First-principles data

Mg2Pt3Ge (R-3m) by r2SCAN meta-GGA => calculated density 11.80 g cm⁻³, E_hull (compound itself excluded from the hull) 36 meV atom⁻¹, cohesive energy 4.79 eV atom⁻¹, total DOS at the Fermi energy 0.27 per eV per atom